First-principles data

Er2O2(CN2) (space group P-3m1) by DFT-r2SCAN -> bulk modulus B 140 GPa
CaYMnC₂ (space group Pnma) by DFT-r2SCAN -> bulk modulus B 89 GPa
Hf₄Al₃ (space group P6/mmm) by r2SCAN+rVV10 -> bulk modulus B 124 GPa
In7Se10 (space group R32) by r2SCAN+rVV10 -> bulk modulus B 22 GPa
Rb₂SBr₆ (space group Fm-3m) by r2SCAN+rVV10 -> bulk modulus B 18 GPa
Sc₃ZrCo₃Pd₄Sn₄ (space group R3m) by DFT-PBEsol -> bulk modulus B 135 GPa
C₃H₁₃CaO₁₁P (space group P2₁) by r2SCAN+rVV10 -> bulk modulus B 33 GPa
Co₈Ni₃ (space group C2/m) by DFT-r2SCAN -> bulk modulus B 220 GPa
Ba3Ca2Bi3 (space group P63/mcm) by r2SCAN+rVV10 -> bulk modulus B 30 GPa
CdIn₂GeAs₄ (space group I-42m) by r2SCAN+rVV10 -> bulk modulus B 62 GPa
BaSn2O3 (space group C2/c) by DFT-r2SCAN -> bulk modulus B 44 GPa
C₁₆H₂₂N₁₀O₁₀ (space group P-1) by r2SCAN+rVV10 -> bulk modulus B 14 GPa
Hf₃Sb (space group Pm-3n) by DFT-r2SCAN -> bulk modulus B 118 GPa
Ca₂YIn₃ (space group P4/mmm) by DFT-r2SCAN -> bulk modulus B 44 GPa
Ga₄TeSeS₂ (space group R3m) by HSE06+D3(BJ) -> bulk modulus B 38 GPa
CuTeSe (space group P2₁3) by DFT-r2SCAN -> bulk modulus B 62 GPa